Computed values

We ran r2SCAN, of the electrons alone, at long wavelengths on AgInS2 (R-3m) and found that its RI is 3.073 and its refractive index anisotropy (Δn) is 0.008. In the lab, AgInS2 (chalcopyrite, I-42d) shows a refractive index of 2.5.